Calculated properties

Formula, Space group, Functional, Computed minimum vertical gap between the valence and conduction bands [eV], ρ [g/cm³], Energy relative to the most stable decomposition products [meV per atom]
AgB3S5, "P1, triclinic", r²SCANh, 2.78, 2.91, 122